Computed values

| Compound | Space group | Case | Theory | Result |
|---|---|---|---|---|
| ordered Hf$_{0.5}$Zr$_{0.5}$Ge$_{2}$ | Amm2 | - | r²SCAN | ρλ product along the least favorable axis 50.2 ×10⁻¹⁶ Ω m² |
| Y6Mg23Rh | Fm-3m | - | r²SCAN | average Bader volume per Y atom 21.2 Å3; average Bader volume per Mg atom 24.6 Å3; average Bader volume per Rh atom 37.5 Å3 |
| Sc$_{6}$P$_{2}$SeS$_{3}$ | C2/m | - | r²SCAN | L* 47; CIE 1976 a* coordinate 6; CIELAB b* (+ yellow, − blue) -13; chroma (C*$_{ab}$) 14 |
| WMoSe3Te | P3m1 | - | LDA+SOC | computed direct band gap 0.680 eV |
| BaRuInGa$_{2}$ | P4/mmm | - | r²SCAN | ⟨q$_{Bader}$⟩(Ba) 1.10 e; ⟨q$_{Bader}$⟩(Ru) -1.02 e; ⟨q$_{Bader}$⟩(In) -0.02 e; ⟨q$_{Bader}$⟩(Ga) -0.03 e |
| Ca$_{6}$Se$_{5}$ | C2/m | 300 K | r²SCAN+rVV10 | a-axis lattice thermal conductivity 7.2 W/m-K; lattice thermal conductivity κ$_{l}$ in the b direction 6.8 W/m-K; lattice thermal conductivity along [001] 7.2 W/m-K |
| AgGeSiP3 | Cm | Sb on Ge's site | r²SCAN with HSE06 band edges | ε(0/-1) − E$_{v}$ 0.04 eV; E$_{c}$ − ε(0/-1) 0.27 eV |
| LaZn$_{3}$As$_{3}$ | Pnma | V$_{Zn}$, 4c position, (x, y, z) = (0.43, 0.25, 0.96) | r²SCAN with HSE06 band edges | ε(0/-1) − E$_{v}$ 0.01 eV; E$_{c}$ − ε(0/-1) 0.44 eV; ε(-1/-2) − E$_{v}$ 0.03 eV; E$_{c}$ − ε(-1/-2) 0.42 eV |
| La$_{6}$CSe$_{3}$S$_{2}$ | C2/m | - | r²SCAN+rVV10 | ρλ product along the least favorable axis 31.3 ×10⁻¹⁶ Ω m² |
| Zn$_{3}$BeTe$_{4}$ (001) | I$\bar{4}$2m | top layer half a plane of Zn, then 2 Te | r²SCAN+rVV10 | outward shift δz of outer Zn atoms with respect to mid-slab -1.30 Å |
| Sr$_{6}$Bi$_{3}$IBr$_{2}$ | C2/m | under biaxial strain of +3% in the (001) plane | HSE06 | V/N 40.6 Å3/atom |
| PbSe | Cmcm | electron transport | HSE06+SOC | largest ratio of power factor to scattering time at 300 K with a thermopower of at least 100 μV/K in magnitude 15 ×10¹⁰ W/(m K² s) |